## ordered PdGe₀.₂₅Si₀.₇₅ (No. 6)
PET-OMat-S (machine-learned potential) results
unit cell volume: 123.7 Å³
number of atoms in the cell: 8
volume per atom: 15.46 Å³

## ZnSr₂SiS₅ (No. 129)
r2SCAN results
unit cell volume: 480.4 Å³
number of atoms in the cell: 18

## GaCo₄Mn₃ (No. 65)
r2SCAN results
unit cell volume (16 atoms): 184.7 Å³
volume per atom: 11.54 Å³

## HoAgS2 (P43212)
r²SCANh results
cell volume V (32 atoms): 713.3 Å³
volume per atom: 22.29 Å³